DFT results

compound & space group & system & theory & binding energy of a single interstitial B atom [eV] & ΔV_rel(B_i) [Å3] & ΔM_tot of the cell on adding one B atom [μB] \\
\hline
CoNi3Si4 & No. 11 & B interstitial (B_i) & r²SCAN & -1.38 & 4.7 & 0.00 \\
Cu4Si & I4/m & interstitial B & r²SCAN & -1.86 & 11.6 & 0.00 \\